{"formula": "Pb₃SnO", "sg": "Pm3̄m", "xc": "MACE-MPA-0 (machine-learned potential)", "volume of the conventional unit cell [Å³]": 130.4, "number of atoms in the cell": 5}
{"formula": "MoCu₃Si₈P₁₂", "sg": "P1", "xc": "DFT-r2SCAN", "volume of the conventional unit cell [Å³]": 434.4, "number of formula units Z": 1}
{"formula": "Y₄InN₃", "sg": "P6₃/mmc", "xc": "DFT-r2SCAN", "volume of the conventional unit cell (Z = 2) [Å³]": 285.8, "volume per atom [Å³]": 17.86}
{"formula": "InGaAl₃P₅", "sg": "Imm2", "xc": "MACE-MPA-0+D3(BJ) (machine-learned potential)", "volume of the conventional unit cell [Å³]": 425.1, "number of formula units Z": 2, "volume per atom [Å³]": 21.25}
{"formula": "AlB3Sb4", "sg": "Amm2", "xc": "DFT (LDA)", "volume of the conventional unit cell (Z = 4) [Å³]": 752.1}
{"formula": "ilmenite-type NaNbO3", "sg": "R-3", "xc": "DFT-r2SCAN", "volume of the conventional unit cell (hexagonal axes) [Å³]": 384.1, "number of atoms in the cell": 30}
{"formula": "MgZnO₂", "sg": "R3̄m", "xc": "r²SCAN+D4", "volume of the conventional unit cell (hexagonal axes) [Å³]": 113.1, "number of atoms in the cell": 12, "volume per atom [Å³]": 9.427}
{"formula": "Pt2CoGa", "sg": "P4/mmm", "xc": "DFT-r2SCAN", "volume of the conventional unit cell [Å³]": 56.12, "number of atoms in the cell": 4}
{"formula": "Pb4SSeTe2", "sg": "R3m", "xc": "DFT (LDA)", "volume of the conventional unit cell (hexagonal axes, 24 atoms) [Å³]": 763.9}
{"formula": "Pb₄Cd₂S₃Se₃", "sg": "C2/m", "xc": "DFT-HSE06", "volume of the conventional unit cell [Å³]": 620.6, "number of atoms in the cell": 24, "volume per atom [Å³]": 25.86}
{"formula": "CsCl-type ScAg", "xc": "PET-OMAD-S (machine-learned potential)", "volume of the conventional unit cell (2 atoms) [Å³]": 38.62}
{"formula": "ScTiN₂", "sg": "I4₁/amd", "xc": "DFT-PBEsol", "volume of the conventional unit cell (Z = 4) [Å³]": 161.6}
{"formula": "CdTl₄Sb₄Se", "sg": "R3m", "xc": "DFT-HSE06", "volume of the conventional unit cell (hexagonal axes, Z = 3) [Å³]": 1069, "volume per atom [Å³]": 35.65}
{"formula": "VMoSe₂Te₂", "sg": "P3m1", "xc": "rev-vdW-DF2", "volume of the conventional unit cell [Å³]": 135.7, "number of formula units Z": 1}
{"formula": "In₆P₅As", "sg": "Pmm2", "xc": "DFT-r2SCAN", "volume of the conventional unit cell [Å³]": 314.3, "number of formula units Z": 1}
{"formula": "Tb3Fe5O12", "sg": "Ia-3d", "xc": "r²SCAN+U", "volume of the conventional unit cell (Z = 8) [Å³]": 1914, "volume per atom [Å³]": 11.96}
{"formula": "Ga₂GeSb₂Te₇", "sg": "P3̄m1", "xc": "r²SCAN+rVV10", "volume of the conventional unit cell [Å³]": 351.2, "number of formula units Z": 1}
{"formula": "Na₂OsTaO₆", "sg": "P2₁/c", "xc": "r²SCAN+rVV10", "volume of the conventional unit cell (Z = 2) [Å³]": 225.2}
{"formula": "Cd₃ZnS₄", "sg": "Pmm2", "xc": "DFT-r2SCAN", "volume of the conventional unit cell [Å³]": 190.3, "number of formula units Z": 1}
{"formula": "Hf₃TiSn₂", "sg": "Fmm2", "xc": "DFT-r2SCAN", "volume of the conventional unit cell [Å³]": 513.9, "number of formula units Z": 4}
{"formula": "AlBN₂", "sg": "P4̄m2", "xc": "PET-MAD-S 1.6+D3(BJ) (machine-learned potential)", "volume of the conventional unit cell (Z = 1) [Å³]": 31.86}
{"formula": "Eu4Ir7As6", "sg": "Im-3m", "xc": "PBE+U", "volume of the conventional unit cell (Z = 2) [Å³]": 631.0, "volume per atom [Å³]": 18.56}
{"formula": "CuAlTe₂", "sg": "R3m", "xc": "LAK", "volume of the conventional unit cell (hexagonal axes, 12 atoms) [Å³]": 347.7}
{"formula": "Mg₃Ni₂", "sg": "P3̄m1", "xc": "DFT-r2SCAN", "volume of the conventional unit cell (5 atoms) [Å³]": 83.55}